Calculated properties

1. MgFeCrO₄(101) surface [Imma, #74], top layer a half-occupied layer of Fe, then Mg, from the bulk band edges: HSE06 surface EA 2.0 eV
2. HfZr₃O₈(112) surface [I4̄2m, #121], top layer 2 O, then 2 O and HfZr₃, from the bulk band edges: HSE06 surface EA 2.4 eV
3. Hf2Pd2InSb [I-42d], (101) surface, ending in HfSb over Pd, from the bulk band edges: HSE06 surface EA 3.7 eV
4. Ge₂SnF₈ [C2/m, #12], two-dimensional (2D) nanosheet, 3 layers: LDA surface EA 4.1 eV